First-principles data

r²SCAN+rVV10 gives LiPbLaCl6 (P-31c) an energy above the ground-state hull of 90 meV/atom, an atomisation energy per atom of 4.02 eV atom⁻¹, a density ρ of 3.74 g cm⁻³ and a formation enthalpy with spin-orbit coupling of -2.110 eV atom⁻¹.